Simulation summary

Cu2CdI4 [I-42m, #121] by DFT-LDA -> frequency of the lowest Γ-point optical mode (negative values denote imaginary frequencies) 47.66 cm⁻¹
Cs2Ca2NpO6 [C2/m] by r²SCAN+U -> abs(C_Q) for Ca 3.44 MHz, highest zero-field quadrupole resonance frequency of the Ca nuclei 0.736 MHz
NbFeRuIr [Pmmm, #47] by r²SCAN+SOC -> m_orb(Fe) for M ∥ b 0.054 μB
BaCu2(AsO4)2 [P21/c], at 300 K by r2SCAN meta-GGA -> phonon frequency below which 50% of the heat is carried for a grain size of 100 nm 57 cm⁻¹, phonon frequency below which 90% of the heat is carried for a grain size of 100 nm 221 cm⁻¹
VCrNiIr [Pmmm, #47] by r²SCAN+SOC -> m_orb(Ni) for M ∥ b 0.011 μB
YNi2Ir3 [P6/mmm, #191] by r2SCAN meta-GGA -> mean net atomic charge of Y from Bader analysis 1.88 e, mean net atomic charge of Ni from Bader analysis 0.02 e, mean net atomic charge of Ir from Bader analysis -0.64 e
Na2CoSi4O10 [P-1, #2] by HSE06 hybrid DFT -> size of the largest magnetic moment inside any cobalt atomic sphere 2.60 μB
Al3B3P4As2 [P3m1] by r2SCAN meta-GGA -> effective mass of electrons 0.40 m₀
Bi12SiO20 [I23], As on Si's site by r²SCAN with HSE06 band edges -> ε(1+/1-) − E_v 2.96 eV
Ti2RhC [R-3m, #166], (11-20) face, 5.9 Å film by HSE12 -> vacuum work function 3.38 eV
La3Fe2Ge7 [Cmmm, #65] by r2SCAN meta-GGA -> main component V_zz of the EFG tensor at Fe 3.50 ×10²¹ V/m², iron electric field gradient (EFG) asymmetry parameter 0.82
non-crystalline O0.6667Zr0.3333, interstitial gold (Au(i)) by HSE06 hybrid DFT (remark: this method missed its lab check; a learned potential made the glass) -> standard deviation of the site distribution of vertical levels for the -1 to 0 transition, referenced to the valence band top 0.27 eV